First-principles data

At the r²SCAN level, Ca3Th2PuN6 [C2/m] shows a splitting between the top valence band and the next same-spin band of 0.02 eV.

At the r²SCAN level, Cu3OF5 [#2] shows a splitting between the top valence band and the next same-spin band of 0.00 eV.

According to r²SCAN, TcPuBa2O6 [#225] has a splitting between the top valence band and the next same-spin band of 0.03 eV.

According to r2SCAN+U+rVV10, MnPbCs2Br6 [#164] has a splitting between the top valence band and the next same-spin band of 0.01 eV.

At the r2SCAN+U level, CoCsHP3O10 [#5] shows a splitting between the top valence band and the next same-spin band of 0.13 eV.

According to r2SCAN+U, MnMgNa2Cl6 [#146] has a splitting between the top valence band and the next same-spin band of 0.00 eV.

According to r²SCAN, PuBa4N5 [#79] has a splitting between the top valence band and the next same-spin band of 0.19 eV.

At the r²SCAN level, Rh2InBa3O9 [#194] shows a splitting between the top valence band and the next same-spin band of 0.00 eV.

At the r2SCAN+U+rVV10 level, MnScCl5 [C2/c] shows a splitting between the top valence band and the next same-spin band of 0.07 eV.

According to r2SCAN+U, VCeNa2O4 [#10] has a splitting between the top valence band and the next same-spin band of 0.01 eV.

At the r2SCAN+U level, URbCs2F8 [#119] shows a splitting between the top valence band and the next same-spin band of 2.07 eV and an E_VBM − E_VBM(opposite spin) of 2.10 eV.

At the r2SCAN+rVV10 level, Ba2N2Se [#15] shows a splitting between the top valence band and the next same-spin band of 0.14 eV.

At the r2SCAN+U+rVV10 level, MnGa2Br4Cl4 [C2/m] shows a splitting between the top valence band and the next same-spin band of 0.32 eV.

At the r2SCAN+U level, Ti3LaO7 [#11] shows a splitting between the top valence band and the next same-spin band of 0.00 eV.

According to r2SCAN+rVV10, EuGeS3 [#2] has a splitting between the top valence band and the next same-spin band of 0.00 eV and an E_VBM − E_VBM(opposite spin) of 2.38 eV.

According to r2SCAN+U, Bi2MgMnO6 [R3] has a splitting between the top valence band and the next same-spin band of 0.04 eV.